GaO (space group No. 71), (010) surface, 9.9 Å slab / PBEsol+D3 (remark: doubtful: it includes the strain energy of another functional's geometry) / surface energy 0.85 J/m²
C8H8Br2N2OSTe (space group No. 2) / r2SCAN+rVV10 / calculated least direct gap 1.84 eV / calculated band gap with spin-orbit coupling 1.63 eV
Ti4ZnC2Bi (space group P-6m2) / r²SCAN / electrons per atom (filled shells, Ti 3d) 2.9 / band centre from the Fermi level (filled shells, Ti 3d) -2.33 eV / electrons per atom (filled shells, Zn 3d) 10 / band centre from the Fermi level (filled shells, Zn 3d) -6.75 eV / electrons per atom (filled shells, C 2p) 3.4 / band centre from the Fermi level (filled shells, C 2p) -3.60 eV
orthorhombic perovskite HfO3Sr (space group No. 62), missing Hf atom / r2SCAN with HSE06 band edges (remark: further charges may be stable) / transition level above valence band (0/-3) 1.66 eV / transition level below conduction band (0/-3) 4.20 eV